r²SCAN+rVV10 run on La₂AsN (space group No. 13) finished: electrons per atom (filled shells, La 5d) = 1.7, band centre from the valence band top (filled shells, La 5d) = -2.13 eV, electrons per atom (filled shells, La 4f) = 0.2, band centre from the valence band top (filled shells, La 4f) = -1.60 eV, electrons per atom (filled shells, As 4s) = 1.5, band centre from the valence band top (filled shells, As 4s) = -9.54 eV
r²SCAN+rVV10 run on amorphous Ta71Al17Y12 oxide (remark: a learned potential made the glass; this method failed its lab check; its conductivities tend to be low) finished: Allen-Feldman thermal conductivity (600 K) = 0.811 W/(m K)
HSE06 run on CsCoBr₃ (space group No. 194) finished: calculated band gap = 2.61 eV
r²SCAN with HSE06 band edges run on Al in contact with F-terminated diamond (110) (remark: this method failed its lab check) finished: electron barrier = 0.75 eV, hole barrier = 4.54 eV
r²SCAN run on Ba3GdIrO6 (space group R-3c) finished: quadrupole coupling size (Gd) = 1134 MHz, highest NQR line (Gd) = 567 MHz, field gradient Vzz (O) = 8.64 ×10²¹ V/m², field gradient's asymmetry (O) = 0.09, quadrupole coupling size (O) = 5.35 MHz, highest NQR line (O) = 1.60 MHz
r²SCAN run on Hf₂Zr₃In (space group No. 26) finished: states at the Fermi level = 0.93 per eV per atom
PBEsol run on Co4Al3Si (space group P4/mmm) finished: transverse speed of sound in a polycrystal = 4.077 km/s, elastic Debye temperature = 606.8 K
PBEsol run on Ba₂IrZnO₆ (space group No. 225), under 12 GPa pressure (remark: not the ground state) finished: lowest optical phonon at the zone centre (negative if imaginary) = 125.1 cm⁻¹
PET-OMAD-S+D3(BJ) (machine-learned potential) run on Sc₂In₂AlN₅ (space group No. 160) finished: shear modulus (Hill average) = 117.8 GPa, Young's modulus (Hill average) = 298.4 GPa, elastic constant C11 = 387.1 GPa, elastic constant C12 = 136.2 GPa, elastic constant C13 = 115.0 GPa, elastic constant C33 = 407.7 GPa
r²SCAN run on Co2Si-type dinickel germanide finished: electron phonon coupling lambda = 0.33, three lowest branches share of lambda = 30 %, superconducting temperature = 0.00 K, superconducting temperature anisotropic = 0.00 K, Sommerfeld coefficient with phonon enhancement = 5.3 mJ/(K² mol of formula units), states of both spins at Fermi level = 0.57 per eV per atom
r²SCAN shifted to the HSE06 gap run on Na₃Ag₃P₂ (space group No. 166) finished: calculated onset above band gap = 0.28 eV, onset of direct absorption at 10 per μm = 1.68 eV, direct absorption at 589 nm = 35 per μm, efficiency of an ideal solar cell 0.5 μm thick by direct absorption = 21.4 %
HSE06 run on iron monoboride (FeB) (space group No. 63), +4.5% [100]/[001] shear strain finished: calculated band gap = 0.00 eV; vs observed: unstrained FeB (Pnma): band gap 0 eV (a metal, no gap)